Calculated properties

At the r2SCAN+D4 level, GeAsSe (space group Pnna, #52) shows a work function difference ΔΦ between the two faces of a free-standing layer of 0.00 eV.
According to r2SCAN+rVV10, Cs2NaLiTe2 (space group Ibam, #72) has a m_h* along c of 1.0 m0, a m_h* along a of 1.0 m0 and a m_h* along b of 4.0 m0.
According to Boltzmann equation in r2SCAN+rVV10, BiRhTe (space group Pca21, #29) (temperature: 300) has a mean phonon Γ/ω (r2SCAN+vdW, 300 K) of 0.4 %.
According to HSE06, Pt3Al (space group P-6m2) (remark: doubtful) has a mean Fermi velocity ⟨v_F⟩ of 8.915 10⁵ m/s.
At the r2SCAN level, Ag4AlSn (space group P4/mmm, #123) shows a theoretical band gap in the presence of spin-orbit coupling of 0.00 eV.
At the r2SCAN level, the (3-2-12) surface of Nb3Mo3SnGe (space group R3, #146) shows a surface energy of 2.42 J/m^2.
At the r2SCAN level, SmZnPO (space group R-3m, #166) shows a root-mean-square displacement of Sm along one axis at 0 K of 0.031 Å, a root-mean-square displacement of Zn along one axis at 0 K of 0.046 Å, a root-mean-square displacement of P along one axis at 0 K of 0.047 Å and a root-mean-square displacement of O along one axis at 0 K of 0.055 Å.
According to r2SCAN+U, CuNiFe4O8 (space group C2/m, #12) has an elastic stiffness constant C46 of 14.4 GPa.
According to r2SCAN+SOC, ZnSiP (space group C2/m, #12) (remark: The undoped crystal's own electrons and holes change the coefficient by 10 μV/K or more up to 10¹⁹ per cm³ at 300 K, up to 10²⁰ at 600 K and up to 10²⁰ at 900 K, and the second set's often at heavier doping and lower temperature too. Those values, of which some even have their sign reversed, hang on the overlap, and on giving electrons and holes the same relaxation time. r2SCAN can close a real gap. HSE06 gives these bands a gap of 0.37 eV) has a Seebeck coefficient α (undoped, direction of maximum σ, T = 600 K) of -12 μV/K, a Seebeck coefficient α (undoped, direction of maximum σ, T = 900 K) of -31 μV/K, a Seebeck coefficient S of the undoped material at 300 K along the axis of second-highest conductivity of -40 μV/K, a Seebeck coefficient S of the undoped material at 600 K along the axis of second-highest conductivity of -31 μV/K and a Seebeck coefficient S of the undoped material at 900 K along the axis of second-highest conductivity of -26 μV/K.
At the HSE06 level, AuMg3Zn2 (space group Amm2) shows a lowest ω_opt(Γ) (< 0 if imaginary) of 72.70 cm⁻¹.
According to r2SCAN+rVV10, CaLa2MgO (space group P4/mmm) has a per-atom electron population of the occupied La(5d) states of 2.5, a normalized first moment of the occupied La 5d projected density of states about E_F of -1.21 eV, a per-atom electron population of the occupied La(4f) states of 0.1, a normalized first moment of the occupied La 4f projected density of states about E_F of -2.12 eV, a per-atom electron population of the occupied O(2p) states of 4.9 and a normalized first moment of the occupied O 2p projected density of states about E_F of -5.13 eV.
According to r2SCAN+rVV10, C14H34N4O4 (space group P-1, #2) has a K/G of 2.55, a compressional wave velocity of 4.63 km/s, a transverse sound velocity of 2.35 km/s, a v_m of 2.63 km/s, a Θ_D of 400 K and a theoretical minimum κ_L of 1.4 W m-1 K-1.
At the r2SCAN with HSE06 band edges level, a magnesium-on-copper substitution (Mg_{Cu}) in delafossite copper scandium oxide (space group R-3m, #166) (optimal growth conditions for forming the defect) shows a formation energy ΔE_f with the Fermi level at the center of the bandgap of 2.81 eV.
At the r2SCAN level, YRu4P2 (space group P42/mnm) shows a principal EFG component V_zz at the P site of 1.21 ×10²¹ V/m² and an EFG asymmetry (P) of 0.86.
According to PBEsol, a (11-20) thin film of FrLuSe2 (approximately 8 Å thick, indexed in the ordered unit cell, with Cs on the outermost Fr sites) has an EA of 2.20 eV.
According to r2SCAN+U, Na3Co(CO3)2Cl (space group Fd-3, #203) has a K/G of 1.79, a compressional wave velocity of 5.91 km/s, a transverse sound velocity of 3.34 km/s, a v_m of 3.72 km/s, a Θ_D of 469 K and a theoretical minimum κ_L of 1.3 W m-1 K-1.